Calculated properties

Q: What does PET-OMat-S (machine-learned potential) give for Ga2 In1 Te2 (R3m, No. 160)?
A: The lowest q = 0 optical phonon frequency ν_opt (minus sign if imaginary) is 51.99 cm⁻¹.

Q: What does rigid-ion Morse (force field) give for cubic CaSiO3 perovskite (Pm-3m) (+1.5% biaxial strain in the (110) plane)?
A: The lowest q = 0 optical phonon frequency ν_opt (minus sign if imaginary) is 212.1 cm⁻¹.

Task: estimate the PBEsol result for Ag1 Cl4 In1 (I-4, No. 82) (at 1.5 GPa).
Answer: lowest q = 0 optical phonon frequency ν_opt (minus sign if imaginary) 33.09 cm⁻¹, average ε∞ 3.549 and orientationally averaged refractive index in the long-wavelength limit 1.884

Q: What does r2SCAN+D3(BJ) give for monoclinic nitrogen dioxide (P21/c, No. 14)?
A: The lowest q = 0 optical phonon frequency ν_opt (minus sign if imaginary) is 50.38 cm⁻¹.